Calculated properties

- Al8W2Nb (C2/m): PBE total magnetic moment per atom 0.00 Bohr magnetons per atom
- BiLaNa2Te4 (P2/m): HSE06+D3 enthalpy of formation -1.11 eV atom⁻¹
- B2 TlCa: PBEsol (remark: without LO-TO splitting) ω_max(Γ) 135 cm^-1
- AuKTe (Pmma): HSE06 computed min. direct gap 2.13 eV
- Ag3HS2 (R-3m): r2SCAN with independent particles and r2SCAN's gap ε∞ (IPA) 6.91, polarization-dependent absorption edge shift 0.09 eV
- CrSeCl (P3m1): PBE cell volume per atom 25.6 Å³/atom
- Bi3Ba2KO9 (P-3m1): r2SCAN volumetric mass density 7.51 g/cm^3, E_compound − E_competing phases -2 meV/atom, cohesive energy (E_coh) 4.26 eV atom⁻¹, DOS(EF) 0.09 per eV per atom
- GaAlN2 (P4/mmm): PBEsol VRH shear modulus G 183.2 GPa, polycrystalline Young's modulus (Hill) 441.4 GPa, elastic stiffness coefficient c11 544.0 GPa, elastic stiffness coefficient c12 29.60 GPa, elastic stiffness coefficient c13 173.7 GPa
- Rb (Im-3m), under 6 GPa pressure: AM05 average DOS within approximately ±0.2 eV of the Fermi level 0.937 states/eV per atom, average Fermi velocity 5.451 10⁵ m/s
- Li2GeN2 (I4/mmm): optB86b-vdW reciprocal of the direction-averaged inverse hole effective mass 1.136 m₀
- FeCs4S2I2 (C2/m): r2SCAN+rVV10 computed min. direct gap 1.96 eV
- NiW (Pm-3m), same cell size and shape as WMo: revPBE average DOS within approximately ±0.2 eV of the Fermi level 1.847 states/eV per atom, average Fermi velocity 2.446 10⁵ m/s, maximum local spin moment 0.000 Bohr magnetons
- IrPtP (F-43m), wavelength: 800, thickness: 10: PBEsol, from the optical spectrum Drude plasma frequency 4.72 eV
- TlIn3Br4 (Pmm2): DD-RSH-CAM with spin-orbit coupling computed energy by which the lowest direct gap exceeds the band gap with the DD-RSH-CAM functional 0.29 eV
- C (Fd-3m), +2% (001) biaxial strain, out-of-plane dimension fixed: PBEsol (remark: without LO-TO splitting) ω_max(Γ) 1265 cm^-1 [experimental value: unstrained C (diamond, Fd-3m): highest zone-centre phonon = 1332 cm⁻¹ (single crystal, Raman)]
- hcp Zn (P6_3/mmc): r2SCAN average Fermi velocity 15.16 10⁵ m/s, ħω_p (directional average) 9.244 eV, Drude ħω_p (ab-plane component) 8.528 eV, c-axis Drude plasma frequency 10.53 eV, orientation-averaged ρλ product 9.461 10⁻¹⁶ Ω m², ρλ figure of merit for basal-plane transport 10.62 10⁻¹⁶ Ω m² [experimental value: plasma energy = 10 eV]
- Mo2W4Ta3As (P4/nmm): r2SCAN volumetric mass density 15.63 g/cm^3, cohesive energy (E_coh) 7.16 eV atom⁻¹, DOS(EF) 0.35 per eV per atom
- wurtzite GaN (P63mc), -2% uniaxial strain along [0001]: PBEsol strain averaged over the two transverse directions 0.413 %
- TaOI2 (C2/m): HSE06 computed bandgap energy 1.68 eV
- PbGeS3 (P2_1/c): r2SCAN cell volume per atom 27.2 Å³/atom
- Li2MgBeH6 (P21/m): r2SCAN volumetric mass density 1.05 g/cm^3, E_compound − E_competing phases 53 meV/atom, cohesive energy (E_coh) 2.54 eV atom⁻¹
- MoO2Cl2 (P4/mbm): PBE volumetric mass density 2.48 g/cm^3, cohesive energy (E_coh) 4.58 eV atom⁻¹ [experimental value: MoO2Cl2 (phase not stated): density = 3.31 g/cm³ (290 K)]
- Sr2Ni2O5 (Pbam): r2SCAN volumetric mass density 5.67 g/cm^3, E_compound − E_competing phases 59 meV/atom, cohesive energy (E_coh) 4.97 eV atom⁻¹, DOS(EF) 0.19 per eV per atom
- SnCu4Mn (F-43m): PBEsol+DMFT at 600 K with a fixed double counting, paramagnetic charge gap of the paramagnetic DMFT solution 0.0 eV, highest DMFT-calculated instantaneous local moment along the quantization axis 3.87 Bohr magnetons, largest long-time local moment (z component, paramagnetic DMFT) 3.8 Bohr magnetons